Calculated properties

r2SCAN meta-GGA gives MgSiF6 in P42nm a volume of the unit cell of 174.7 Å³ and a number of atoms in the cell of 16.
r2SCAN+D3(BJ) predicts that TaSn2Pt2Se10 in P-3m1 has a unit-cell volume of 351.7 Å³ and a number of formula units Z of 1.
DFT-LDA predicts that Ca₃InN in Pm3̄m has a unit-cell volume (5 atoms) of 112.5 Å³.
r2SCAN meta-GGA predicts that Y₆Pd₂Zn in Immm has a cell volume V (Z = 4) of 940.7 Å³ and a volume per atom of 26.13 Å³.
GGA-PBEsol predicts that NbMoCN in P3m1 has a volume of the conventional unit cell of 41.80 Å³, a number of formula units Z of 1 and a volume per atom of 10.45 Å³.
SG4 gives Cu₂ZnGeTe₄ in Ama2 a unit-cell volume (Z = 4) of 847.9 Å³ and a volume per atom of 26.50 Å³.
r2SCAN meta-GGA predicts that RbBaTaNb₄O₉ in P4mm has a conventional cell volume (Z = 1) of 211.5 Å³.
SevenNet-l3i5 (machine-learned potential) predicts that Na₂LiGa₃S₃Se₃ in P31c has a unit cell volume of 484.3 Å³, a number of formula units Z of 2 and a volume per atom of 20.18 Å³.
WC predicts that LiBa₂RuO₆ in Fm3̄m has a volume of the conventional unit cell of 515.3 Å³ and a number of formula units Z of 4.
r2SCAN+rVV10 predicts that KNO₂ in Imm2 has a unit cell volume of 142.6 Å³ and a number of atoms in the cell of 8.
GGA-PBE gives Al4P3As in I212121 a cell volume V of 687.9 Å³ and a number of formula units Z of 4.
OFR2 predicts that Cr₄Mg in I4/m has a unit cell volume (Z = 2) of 122.0 Å³ and a volume per atom of 12.20 Å³.
r2SCAN meta-GGA gives Zn₂PSe₄ in I4̄2m (remark: doubtful) a cell volume of 333.1 Å³ and a number of formula units Z of 2.
revTPSS predicts that Hf₂OS in P6₃/mmc has a unit cell volume (Z = 2) of 111.6 Å³ and a volume per atom of 13.95 Å³.
r2SCAN+rVV10 predicts that FePTe in P2₁/c has a cell volume (12 atoms) of 196.9 Å³ and a volume per atom of 16.41 Å³.
r2SCAN+rVV10 gives Rb₄CuO₂Br₂ in Ibam a unit-cell volume of 1035 Å³, a number of formula units Z of 4 and a volume per atom of 28.74 Å³.
PET-OMAD-S (machine-learned potential) predicts that SnGeSSe in R3m has a cell volume V (hexagonal axes) of 273.7 Å³ and a number of atoms in the cell of 12.
HSE06 hybrid DFT gives Ga₂BAlN₃As in Pm a conventional cell volume (Z = 1) of 94.58 Å³.
r2SCAN meta-GGA gives ZnInGeAs₃ in Cm a cell volume of 293.5 Å³, a number of atoms in the cell of 12 and a volume per atom of 24.46 Å³.
r2SCAN meta-GGA predicts that InGa3O6 in Pna21 has a volume of the conventional unit cell of 440.0 Å³ and a number of formula units Z of 4.
r2SCAN meta-GGA gives Magnéli phase V₉O₁₇ a volume of the unit cell (Z = 2) of 514.8 Å³.
GGA-PBEsol predicts that TaIrNiZn in I-4m2 has a unit cell volume of 109.6 Å³ and a number of atoms in the cell of 8.
PET-MAD-S 1.6 (machine-learned potential) gives MgZn₂O₃ in P3̄m1 a volume of the unit cell (6 atoms) of 57.51 Å³ and a volume per atom of 9.585 Å³.
rVV10 gives K₃NaSn₃Se₈ in P4/nbm a volume of the conventional unit cell (30 atoms) of 926.7 Å³.
HSE06 hybrid DFT gives LiTlSe in Pnma a unit-cell volume of 282.1 Å³ and a number of atoms in the cell of 12.
BEEF-vdW gives CaTbAl₄ in P3̄m1 a volume of the unit cell of 249.8 Å³ and a number of atoms in the cell of 12.
GGA-PBEsol predicts that In₄ZnS₃ in P2/c has a volume of the unit cell of 347.0 Å³ and a number of formula units Z of 2.
GGA-PBEsol predicts that Hf₃ZrCN₃ in Pmmm has a conventional cell volume (8 atoms) of 93.74 Å³.
r2SCAN+U gives LiLa₂FeO₆ in R3̄ a unit cell volume (hexagonal axes) of 338.4 Å³ and a number of formula units Z of 3.
r2SCAN meta-GGA predicts that LuWN₃ in C2/c has a unit cell volume (40 atoms) of 596.9 Å³.
GGA-PBEsol gives MgScSe₂I in I4̄m2 a cell volume V (10 atoms) of 289.3 Å³ and a volume per atom of 28.93 Å³.
MACE-MPA-0 (machine-learned potential) predicts that RbKAuBr4 in Pmmm has a unit cell volume (7 atoms) of 272.6 Å³ and a volume per atom of 38.94 Å³.